First-principles data

compound; space group; theory; cell volume V (Z = 16) [Å³]; volume per atom [Å³]
coesite (SiO2); C2/c; r2SCAN+rVV10; 543.5; 11.32